First-principles data

DFT-r2SCAN run on SmPd2Ge (No. 62) finished: E above hull = 0.0 meV/atom, N(EF) = 0.38 per eV per atom, band value of the electronic specific heat coefficient = 3.56 mJ/(mol K²), calculated density = 9.65 g/cm3
r2SCAN+U, harmonic, at constant volume run on La3Ni2O7 (No. 11), element: O finished: CV at 298 K (harmonic, r²SCAN+U) = 250 J/(mol K)